Simulation summary

[r²SCAN] CdPbSeTe [R3m]: cell volume (hexagonal axes) = 344.1 Å³, number of atoms in the cell = 12
[r2SCAN+rVV10] Pb31WSe32 (lead tungsten selenide) [Fmm2]: unit cell volume = 7342 Å³, number of formula units Z = 4
[r²SCAN] Zr3S4 (zirconium sulfide) [C2/m]: cell volume V (28 atoms) = 556.9 Å³
[rev-vdW-DF2] Br2GeLa2 [C2/m]: cell volume V (Z = 2) = 331.9 Å³, volume per atom = 33.19 Å³
[PBEsol] CuO (copper oxide) [Fm-3m]: unit cell volume = 72.79 Å³, number of atoms in the cell = 8
[r²SCAN] Rb3PdF5 [P4/mbm]: cell volume (18 atoms) = 352.3 Å³
[r2SCAN+U] MoO5Se [Cc]: volume of the unit cell = 445.2 Å³, number of atoms in the cell = 28
[r²SCAN] Fe6GaGe (iron gallium germanide) [P4/mmm]: conventional cell volume = 97.27 Å³, number of formula units Z = 1, volume per atom = 12.16 Å³
[r²SCAN] Sc-Hf-Rh compound ScHfRh2 [Fm-3m]: unit cell volume = 270.6 Å³, number of atoms in the cell = 16
[MACE-MPA-0 (machine-learned potential)] Fe-Co-Ni-Cu compound FeCo2Ni4Cu [Pmm2]: conventional cell volume (8 atoms) = 89.75 Å³
[PET-OMat-S (machine-learned potential)] EuAl2Si2 (europium aluminum silicide) [P-3m1]: unit cell volume (5 atoms) = 107.4 Å³
[PET-OMat-S+D3(BJ) (machine-learned potential)] GeSe6SiZn2 [R3]: volume of the conventional unit cell (hexagonal axes) = 650.1 Å³, number of atoms in the cell = 30
[optB86b-vdW] Tl2SnS3 (thallium tin sulfide) [C2/m]: cell volume (24 atoms) = 656.2 Å³
[BLYP] EuGeKS4 [P21]: volume of the conventional unit cell = 413.8 Å³, number of formula units Z = 2
[r2SCAN+rVV10] Rb3HoY2Te6 (rubidium holmium yttrium telluride) [C2/m]: unit cell volume = 879.1 Å³, number of formula units Z = 2
[SevenNet-0 (machine-learned potential)] BaSrO4 (barium strontium oxide) [Cmmm]: volume of the unit cell = 192.6 Å³, number of atoms in the cell = 12
[AFQMC] GaAs (gallium arsenide): volume of the conventional unit cell (8 atoms) = 180.7 Å³
[PBE] Nb-Mo-Ru compound Nb2MoRu [P4/mmm]: volume of the unit cell (4 atoms) = 65.88 Å³
[r²SCAN] Al2GeTe [P-4m2]: conventional cell volume = 106.8 Å³, number of formula units Z = 1
[r²SCAN] Sc-Ni-Ga compound Sc5Ni2Ga5 [C2/m]: volume of the unit cell = 415.9 Å³, number of formula units Z = 2
[PBEsol] MgBi2TiO6 [R-3]: cell volume (hexagonal axes) = 366.1 Å³, number of atoms in the cell = 30
[r2SCAN+U] KCrNbF6 [I-4m2]: unit-cell volume = 290.7 Å³, number of formula units Z = 2
[PBEsol] 2H delafossite CuGaO2: cell volume V (Z = 2) = 87.07 Å³, volume per atom = 10.88 Å³
[HISS] Zr-Ti-Pt-Pd compound ZrTiPt2Pd4 [P4/mmm]: unit cell volume = 122.2 Å³, number of atoms in the cell = 8
[PBEsol] Ca2Se4Si [Cmmm]: cell volume (14 atoms) = 371.8 Å³
[optB88-vdW] AlAu3LaSi [P2/m]: unit-cell volume = 121.4 Å³, number of atoms in the cell = 6
[PBEsol] TbMn2B2 [I4/mmm] (remark: not the ground state): cell volume V (10 atoms) = 111.7 Å³
[PET-OMat-S (machine-learned potential)] Au-In-Ag-Sn compound Au4InAgSn6 [P3m1]: conventional cell volume (Z = 1) = 298.0 Å³, volume per atom = 24.84 Å³
[r2SCAN+U+rVV10] Cu3MnTc4O12 (copper manganese technetium oxide) [Im-3]: unit-cell volume = 415.2 Å³, number of formula units Z = 2, volume per atom = 10.38 Å³
[PBE] LuNi2Ge2 [I4/mmm]: cell volume = 158.7 Å³, number of atoms in the cell = 10
[MACE-MPA-0 (machine-learned potential)] SrIrRhO6 (strontium iridium rhodium oxide) [P-31c]: unit-cell volume (18 atoms) = 261.4 Å³
[PET-OMat-S (machine-learned potential)] NbN (niobium nitride) [P63mc]: volume of the unit cell = 53.73 Å³, number of atoms in the cell = 4